Crystal & Symmetry & Method & Result \\
\hline
GeBi₂Te₄ & R3m, #160 & rev-vdW-DF2 & volume of the conventional unit cell (hexagonal axes, 21 atoms) 684.0 Å³; volume per atom 32.57 Å³ \\
HfVTi2O8 & P422 & PBE & cell volume 120.4 Å³; number of formula units Z 1 \\
4H-gallium arsenide & - & r²SCAN+rVV10 & unit cell volume (Z = 4) 179.9 Å³ \\
CuP2 & P21/c & HSE06 & conventional cell volume 194.5 Å³; number of formula units Z 4; volume per atom 16.21 Å³ \\